Simulation summary

DFT (r2SCAN) predicts that Al5Mn (space group P-62m, hexagonal) has a cell volume V of 84.28 Å³ and a number of atoms in the cell of 6. DFT-PBEsol gives TaSb2VO10 (space group Amm2, orthorhombic) a conventional cell volume of 445.3 Å³ and a number of atoms in the cell of 28. PET-MAD-S 1.6 (machine-learned potential) predicts that Pb5SnSi2 (space group P3m1, trigonal) has a cell volume V (Z = 1) of 279.6 Å³. MACE-MPA-0 (machine-learned potential) gives In3AlN2PAs (space group Pm, monoclinic) a volume of the conventional unit cell (8 atoms) of 153.5 Å³ and a volume per atom of 19.19 Å³. DFT-PBEsol gives Ti2ZrScP2 (space group I4mm, tetragonal) a unit cell volume of 191.9 Å³, a number of atoms in the cell of 12 and a volume per atom of 15.99 Å³. DFT (r2SCAN) gives TaGe2 (space group P6222) a conventional cell volume of 144.3 Å³ and a number of formula units Z of 3. DFT (r2SCAN) gives AgSr2O3 (space group Immm, orthorhombic) a unit cell volume (12 atoms) of 187.9 Å³. hybrid DFT (HSE06) gives Cu2Ga4P2SeS3 (space group C2) a cell volume (24 atoms) of 479.0 Å³. PBE+U predicts that Mn3Ca2O8 (space group C2/m, monoclinic) has a volume of the unit cell (Z = 2) of 311.7 Å³. HSEsol predicts that Y2CaTe2Se2 (space group P2/m, monoclinic) has a cell volume of 215.2 Å³ and a number of formula units Z of 1. SevenNet-0 (machine-learned potential) gives GeSi7C2 (space group Imm2) a volume of the conventional unit cell (20 atoms) of 312.6 Å³. MACE-MPA-0 (machine-learned potential) predicts that In2Ba3O6 (space group I4/mmm, tetragonal) has a unit cell volume (22 atoms) of 398.4 Å³ and a volume per atom of 18.11 Å³.